Calculated properties

the manganese rhodium antimonide MnRh3Sb4 (Pm) was studied in r2SCAN+rVV10, where its unit cell volume (8 atoms) equals 159.1 Å³. the platinum germanide Pt4Ge5 (Pnma) was studied in r2SCAN, where its unit cell volume (36 atoms) equals 617.4 Å³.